First-principles data

We ran DFT-r2SCAN on NbPd₄Ti in Pmmm, no. 47 and found that its number of electrons in occupied 3d states per Ti atom is 2.7, its centre of gravity of the occupied Ti 3d states with respect to the Fermi energy is -2.03 eV, its number of electrons in occupied 4d states per Nb atom is 4.1, its centre of gravity of the occupied Nb 4d states with respect to the Fermi energy is -2.56 eV, its number of electrons in occupied 4d states per Pd atom is 9.2 and its centre of gravity of the occupied Pd 4d states with respect to the Fermi energy is -3.36 eV.